DFT results

compound  symmetry  method  result
ZrTa5C5  C2/m, #12  DFT-r2SCAN  energy above the convex hull 41 meV atom⁻¹; crystal binding energy relative to isolated atoms 8.34 eV atom⁻¹; total density of states (TDOS) at EF 0.29 per eV per atom; band-structure Sommerfeld coefficient γ_band 7.4 mJ/(mol K²); ρ 13.03 g/cm^3; energy of formation including the spin-orbit interaction -0.741 eV atom⁻¹
Hf2IrPd  C2/m, #12  DFT-r2SCAN  energy above the convex hull 0.0 meV atom⁻¹; crystal binding energy relative to isolated atoms 6.88 eV atom⁻¹; total density of states (TDOS) at EF 0.65 per eV per atom; band-structure Sommerfeld coefficient γ_band 6.08 mJ/(mol K²); ρ 14.93 g/cm^3; energy of formation including the spin-orbit interaction -0.890 eV atom⁻¹
BaInIrO6  P312, #149  DFT-r2SCAN  energy above the convex hull 123 meV atom⁻¹; crystal binding energy relative to isolated atoms 4.67 eV atom⁻¹; total density of states (TDOS) at EF 0.62 per eV per atom; band-structure Sommerfeld coefficient γ_band 13.14 mJ/(mol K²); ρ 6.22 g/cm^3; energy of formation including the spin-orbit interaction -1.509 eV atom⁻¹
Mn7B3  P63mc  DFT-r2SCAN  energy above the convex hull 105 meV atom⁻¹; crystal binding energy relative to isolated atoms 4.29 eV atom⁻¹; total density of states (TDOS) at EF 0.52 per eV per atom; band-structure Sommerfeld coefficient γ_band 12.4 mJ/(mol K²); ρ 6.62 g/cm^3
LaSn3Se6  P21/m, #11  r²SCAN+rVV10  energy above the convex hull 73 meV atom⁻¹; crystal binding energy relative to isolated atoms 3.95 eV atom⁻¹; total density of states (TDOS) at EF 0.28 per eV per atom; band-structure Sommerfeld coefficient γ_band 6.7 mJ/(mol K²); ρ 5.96 g/cm^3; energy of formation including the spin-orbit interaction -0.866 eV atom⁻¹
Co7Ni2Ir  C2/m, #12  DFT-r2SCAN  energy above the convex hull 58 meV atom⁻¹; crystal binding energy relative to isolated atoms 4.91 eV atom⁻¹; total density of states (TDOS) at EF 0.98 per eV per atom; band-structure Sommerfeld coefficient γ_band 23.0 mJ/(mol K²); ρ 10.71 g/cm^3; energy of formation including the spin-orbit interaction 0.039 eV atom⁻¹
Mg5AuGa4  P4/mmm, #123  DFT-r2SCAN  energy above the convex hull 50 meV atom⁻¹; crystal binding energy relative to isolated atoms 2.55 eV atom⁻¹; total density of states (TDOS) at EF 0.32 per eV per atom; band-structure Sommerfeld coefficient γ_band 7.6 mJ/(mol K²); ρ 5.40 g/cm^3; energy of formation including the spin-orbit interaction -0.219 eV atom⁻¹
Sr2Pt7Ga12  P-6  DFT-r2SCAN  energy above the convex hull 20 meV atom⁻¹; crystal binding energy relative to isolated atoms 4.43 eV atom⁻¹; total density of states (TDOS) at EF 0.27 per eV per atom; band-structure Sommerfeld coefficient γ_band 13.4 mJ/(mol K²); ρ 10.74 g/cm^3; energy of formation including the spin-orbit interaction -0.726 eV atom⁻¹